Calculated properties

Within r2SCAN+rVV10, amorphous Si82B18 oxynitride with 25% N (remark: a learned potential made the glass; the cells have voids) is found to have a mean Born charge (B) of 2.09 e, a mean Born charge (N) of -2.01 e, a mean Born charge (O) of -1.69 e and a mean Born charge (Si) of 3.20 e.
Within r2SCAN+rVV10, amorphous (In0.52Ga0.48)2O3 (remark: a learned potential made the glass) is found to have a mean Born charge (Ga) of 2.98 e, a mean Born charge (In) of 3.26 e and a mean Born charge (O) of -2.08 e.
amorphous In60Ge26Sn14 oxide was studied in r2SCAN+rVV10 (remark: a learned potential made the glass), where its mean Born charge (Ge) equals 3.53 e, its mean Born charge (In) equals 3.32 e, its mean Born charge (O) equals -2.04 e and its mean Born charge (Sn) equals 4.02 e.
Within r2SCAN+rVV10, amorphous aluminum silicon yttrium lanthanum oxide (Si/(Al+Si+Y+La) = 0.2, Y/(Al+Si+Y+La) = 0.15, La/(Al+Si+Y+La) = 0.14) (remark: a learned potential made the glass) is found to have a mean Born charge (Al) of 2.75 e, a mean Born charge (La) of 3.94 e, a mean Born charge (O) of -1.95 e, a mean Born charge (Si) of 3.14 e and a mean Born charge (Y) of 3.63 e.
Within r2SCAN+rVV10, amorphous Zr70Ti30 oxide (remark: a learned potential made the glass) is found to have a mean Born charge (O) of -2.61 e, a mean Born charge (Ti) of 5.01 e and a mean Born charge (Zr) of 5.34 e.
Within r2SCAN+rVV10, amorphous Ti30Nb26Ta24Hf20 oxide (remark: a learned potential made the glass) is found to have a mean Born charge (Hf) of 5.48 e, a mean Born charge (Nb) of 6.15 e, a mean Born charge (O) of -2.54 e, a mean Born charge (Ta) of 6.36 e and a mean Born charge (Ti) of 4.99 e.
Within r2SCAN+rVV10, amorphous tantalum gallium hafnium oxide (Ga/(Ta+Ga+Hf) = 0.3, Hf/(Ta+Ga+Hf) = 0.14) (remark: a learned potential made the glass) is found to have a mean Born charge (Ga) of 3.22 e, a mean Born charge (Hf) of 5.03 e, a mean Born charge (O) of -2.30 e and a mean Born charge (Ta) of 5.73 e.
Within r2SCAN+rVV10, amorphous Ge50As17Se24Te9 (remark: a learned potential made the glass) is found to have a mean Born charge (As) of -0.79 e, a mean Born charge (Ge) of 1.63 e, a mean Born charge (Se) of -2.11 e and a mean Born charge (Te) of -1.95 e.
Within r2SCAN+rVV10, amorphous Hf55Ba39La6 oxide (remark: a learned potential made the glass) is found to have a mean Born charge (Ba) of 2.75 e, a mean Born charge (Hf) of 4.53 e, a mean Born charge (La) of 4.00 e and a mean Born charge (O) of -2.41 e.
Within r2SCAN+rVV10, amorphous tin gallium magnesium oxide (Ga/(Sn+Ga+Mg) = 0.16, Mg/(Sn+Ga+Mg) = 0.13) (remark: a learned potential made the glass) is found to have a mean Born charge (Ga) of 3.03 e, a mean Born charge (Mg) of 2.16 e, a mean Born charge (O) of -2.05 e and a mean Born charge (Sn) of 4.07 e.
amorphous hafnium titanium lutetium oxide (Ti/(Hf+Ti+Lu) = 0.29, Lu/(Hf+Ti+Lu) = 0.24) was studied in r2SCAN+rVV10 (remark: a learned potential made the glass), where its mean Born charge (Hf) equals 5.10 e, its mean Born charge (Lu) equals 3.83 e, its mean Born charge (O) equals -2.51 e and its mean Born charge (Ti) equals 4.82 e.
Within r2SCAN+rVV10, amorphous silicon boron strontium oxide (B/(Si+B+Sr) = 0.24, Sr/(Si+B+Sr) = 0.2) (remark: a learned potential made the glass) is found to have a mean Born charge (B) of 2.16 e, a mean Born charge (O) of -1.66 e, a mean Born charge (Si) of 3.18 e and a mean Born charge (Sr) of 2.41 e.